{"compound": "AuGaSe2", "space_group": "P42/m, tetragonal", "method": "r2SCAN+rVV10", "Au c-axis RMS displacement at 298 K [angstrom]": 0.148, "root-mean-square displacement of gold perpendicular to the c axis at 298 K [angstrom]": 0.167, "Ga c-axis RMS displacement at 298 K [angstrom]": 0.118, "root-mean-square displacement of gallium perpendicular to the c axis at 298 K [angstrom]": 0.168, "Se c-axis RMS displacement at 298 K [angstrom]": 0.142, "root-mean-square displacement of selenium perpendicular to the c axis at 298 K [angstrom]": 0.159}
{"compound": "AlCrV2O6", "space_group": "R3, rhombohedral", "method": "r2SCAN+U", "O c-axis RMS displacement at 298 K [angstrom]": 0.070, "root-mean-square displacement of oxygen perpendicular to the c axis at 298 K [angstrom]": 0.064}
{"compound": "La2NiTiO6", "space_group": "P21/c, monoclinic", "method": "r2SCAN+U", "rms displacement of La along the a axis at 298 K [angstrom]": 0.073, "r.m.s. amplitude of vibration of lanthanum parallel to the b axis at 298 K [angstrom]": 0.077, "La c-axis RMS displacement at 298 K [angstrom]": 0.072, "rms displacement of Ni along the a axis at 298 K [angstrom]": 0.062, "r.m.s. amplitude of vibration of nickel parallel to the b axis at 298 K [angstrom]": 0.063, "Ni c-axis RMS displacement at 298 K [angstrom]": 0.062}
{"compound": "tin monosulfide", "space_group": "P212121, orthorhombic", "method": "r2SCAN+rVV10", "rms displacement of Sn along the a axis at 298 K [angstrom]": 0.134, "r.m.s. amplitude of vibration of tin parallel to the b axis at 298 K [angstrom]": 0.133, "Sn c-axis RMS displacement at 298 K [angstrom]": 0.135, "rms displacement of S along the a axis at 298 K [angstrom]": 0.126, "r.m.s. amplitude of vibration of sulfur parallel to the b axis at 298 K [angstrom]": 0.132, "S c-axis RMS displacement at 298 K [angstrom]": 0.125}
{"compound": "Ag2BeSnS4", "space_group": "I-4, tetragonal", "method": "r2SCAN", "S c-axis RMS displacement at 298 K [angstrom]": 0.120, "root-mean-square displacement of sulfur perpendicular to the c axis at 298 K [angstrom]": 0.108}
{"compound": "SrCuInTe3", "space_group": "P21/m", "method": "r2SCAN+rVV10", "rms displacement of Sr along the a axis at 298 K [angstrom]": 0.125, "r.m.s. amplitude of vibration of strontium parallel to the b axis at 298 K [angstrom]": 0.107, "Sr c-axis RMS displacement at 298 K [angstrom]": 0.121, "rms displacement of Cu along the a axis at 298 K [angstrom]": 0.158, "r.m.s. amplitude of vibration of copper parallel to the b axis at 298 K [angstrom]": 0.122, "Cu c-axis RMS displacement at 298 K [angstrom]": 0.130}
{"compound": "MgV(CO3)2", "space_group": "R-3, rhombohedral", "method": "r2SCAN+U", "Mg c-axis RMS displacement at 298 K [angstrom]": 0.078, "root-mean-square displacement of magnesium perpendicular to the c axis at 298 K [angstrom]": 0.072, "V c-axis RMS displacement at 298 K [angstrom]": 0.071, "root-mean-square displacement of vanadium perpendicular to the c axis at 298 K [angstrom]": 0.062, "C c-axis RMS displacement at 298 K [angstrom]": 0.073, "root-mean-square displacement of carbon perpendicular to the c axis at 298 K [angstrom]": 0.065}
{"compound": "leonardsenite (MgAlF5·2H2O)", "method": "r2SCAN", "rms displacement of Mg along the a axis at 298 K [angstrom]": 0.077, "r.m.s. amplitude of vibration of magnesium parallel to the b axis at 298 K [angstrom]": 0.084, "Mg c-axis RMS displacement at 298 K [angstrom]": 0.092, "rms displacement of Al along the a axis at 298 K [angstrom]": 0.065, "r.m.s. amplitude of vibration of aluminum parallel to the b axis at 298 K [angstrom]": 0.069, "Al c-axis RMS displacement at 298 K [angstrom]": 0.078}
{"compound": "BaGa2Ge2O8", "space_group": "P21/c, monoclinic", "method": "r2SCAN", "rms displacement of Ge along the a axis at 298 K [angstrom]": 0.082, "r.m.s. amplitude of vibration of germanium parallel to the b axis at 298 K [angstrom]": 0.078, "Ge c-axis RMS displacement at 298 K [angstrom]": 0.086, "rms displacement of O along the a axis at 298 K [angstrom]": 0.111, "r.m.s. amplitude of vibration of oxygen parallel to the b axis at 298 K [angstrom]": 0.111, "O c-axis RMS displacement at 298 K [angstrom]": 0.116}
{"compound": "TiCrAs", "space_group": "P-62m, hexagonal", "method": "r2SCAN", "Ti c-axis RMS displacement at 298 K [angstrom]": 0.072, "root-mean-square displacement of titanium perpendicular to the c axis at 298 K [angstrom]": 0.073, "Cr c-axis RMS displacement at 298 K [angstrom]": 0.088, "root-mean-square displacement of chromium perpendicular to the c axis at 298 K [angstrom]": 0.068, "As c-axis RMS displacement at 298 K [angstrom]": 0.064, "root-mean-square displacement of arsenic perpendicular to the c axis at 298 K [angstrom]": 0.073}
{"compound": "CaZnCo2F8", "space_group": "Cmmm", "method": "r2SCAN+U", "rms displacement of Ca along the a axis at 298 K [angstrom]": 0.126, "r.m.s. amplitude of vibration of calcium parallel to the b axis at 298 K [angstrom]": 0.093, "Ca c-axis RMS displacement at 298 K [angstrom]": 0.080, "rms displacement of Zn along the a axis at 298 K [angstrom]": 0.094, "r.m.s. amplitude of vibration of zinc parallel to the b axis at 298 K [angstrom]": 0.098, "Zn c-axis RMS displacement at 298 K [angstrom]": 0.078}
{"compound": "α-zinc orthovanadate", "method": "r2SCAN", "rms displacement of Zn along the a axis at 298 K [angstrom]": 0.080, "r.m.s. amplitude of vibration of zinc parallel to the b axis at 298 K [angstrom]": 0.093, "Zn c-axis RMS displacement at 298 K [angstrom]": 0.081, "rms displacement of V along the a axis at 298 K [angstrom]": 0.071, "r.m.s. amplitude of vibration of vanadium parallel to the b axis at 298 K [angstrom]": 0.063, "V c-axis RMS displacement at 298 K [angstrom]": 0.065}
{"compound": "Pd3As2S8", "space_group": "P-3m1, trigonal", "method": "r2SCAN+rVV10", "Pd c-axis RMS displacement at 298 K [angstrom]": 0.115, "root-mean-square displacement of palladium perpendicular to the c axis at 298 K [angstrom]": 0.111, "As c-axis RMS displacement at 298 K [angstrom]": 0.104, "root-mean-square displacement of arsenic perpendicular to the c axis at 298 K [angstrom]": 0.127, "S c-axis RMS displacement at 298 K [angstrom]": 0.124, "root-mean-square displacement of sulfur perpendicular to the c axis at 298 K [angstrom]": 0.142}
{"compound": "CdI2-type germanium diiodide", "method": "r2SCAN+rVV10", "Ge c-axis RMS displacement at 298 K [angstrom]": 0.180, "root-mean-square displacement of germanium perpendicular to the c axis at 298 K [angstrom]": 0.153, "I c-axis RMS displacement at 298 K [angstrom]": 0.142, "root-mean-square displacement of iodine perpendicular to the c axis at 298 K [angstrom]": 0.139}
{"compound": "zinc sulfide", "space_group": "P3m1, trigonal", "method": "r2SCAN", "Zn c-axis RMS displacement at 298 K [angstrom]": 0.103, "root-mean-square displacement of zinc perpendicular to the c axis at 298 K [angstrom]": 0.102, "S c-axis RMS displacement at 298 K [angstrom]": 0.090, "root-mean-square displacement of sulfur perpendicular to the c axis at 298 K [angstrom]": 0.090}
{"compound": "Al2Se2S", "space_group": "I41md", "method": "r2SCAN+rVV10", "Al c-axis RMS displacement at 298 K [angstrom]": 0.116, "root-mean-square displacement of aluminum perpendicular to the c axis at 298 K [angstrom]": 0.116, "Se c-axis RMS displacement at 298 K [angstrom]": 0.114, "root-mean-square displacement of selenium perpendicular to the c axis at 298 K [angstrom]": 0.115, "S c-axis RMS displacement at 298 K [angstrom]": 0.128, "root-mean-square displacement of sulfur perpendicular to the c axis at 298 K [angstrom]": 0.180}